gamma-MnS (space group P63mc)
functional: r²SCAN
free path beyond which half of the heat is carried at 300 K by the Boltzmann equation in r2SCAN: 141.5 nm
share of the heat-carrying phonons' scattering that is by four-phonon collisions at 300 K by the Boltzmann equation in r2SCAN: 30.8 %